DFT results

- BaZn3In2O7 in P63mc: DFT (r2SCAN) distance to the convex hull 28 meV per atom, cohesive energy (E_coh) 4.29 eV atom⁻¹, mass density 6.20 g/cc
- V4WMo4 in I4/mmm, no. 139: DFT (r2SCAN) ρλ along the worst axis 8.00 ×10⁻¹⁶ Ω m²
- BaSr7Ti4Tc4O24 in Pmmm, no. 47: DFT (r2SCAN) mass density 5.82 g/cc, energy relative to the most stable decomposition products 6 meV per atom, cohesive energy (E_coh) 6.10 eV atom⁻¹
- Ti3Au4Al in I4/mmm, no. 139: DFT (r2SCAN) magnetic moment per atom 0.28 μ_B/atom
- cubic TaN(100)/cubic In2O3(100) interface: r2SCAN+rVV10 with HSE06 band edges (remark: this method failed a lab check: a barrier's change between two metals on one substrate) n-type barrier height -0.426 eV, p-type barrier height 3.03 eV
- CuZnPdF6 in P-31c, no. 163: r2SCAN shifted to the HSE06 gap long-wavelength refractive index 1.64, ε_inf 2.69, index of refraction at 589 nm 1.67, long-wavelength Δn 0.035, birefringence at 589 nm 0.036, Vd 30
- Ca2LaAl9 in R-3m, no. 166: DFT (r2SCAN) absolute value of the nuclear quadrupole coupling constant of lanthanum 15.1 MHz, highest NQR transition frequency for La 3.23 MHz
- alpha-PbO2-type zinc(II) fluoride: DFT (r2SCAN) second-order elastic constant C11 135 GPa, second-order elastic constant C12 94.0 GPa, second-order elastic constant C13 94.8 GPa, second-order elastic constant C22 150 GPa, second-order elastic constant C23 82.0 GPa, second-order elastic constant C33 166 GPa
- Ca2ScPt7P3 in I-4m2, no. 119, neutral point defect Ne_i, 26-atom cell, from the pure elements: optB88-vdW (remark: doubtful: it includes the strain energy of another functional's geometry) formation enthalpy 2.72 eV
- RbAg2PSe2S2 in C2, no. 5: r2SCAN+rVV10 shifted to the HSE06 gap RI at 589 nm (vibration direction 12° from a) 2.47, refractive index along the b axis at 589 nm 2.64, refractive index at 589 nm at 25° to the c axis 2.69
- Sc2CuB6 in Pbam: DFT (r2SCAN) ρλ along the worst axis 39.5 ×10⁻¹⁶ Ω m²
- La2Cu4Zn3Ga in P-4m2, no. 115: DFT (r2SCAN) reflectivity for light of wavelength 450 nm 57 %, reflectivity for light of wavelength 550 nm 66 %, reflectivity for light of wavelength 633 nm 69 %, reflectivity for light of wavelength 650 nm 70 %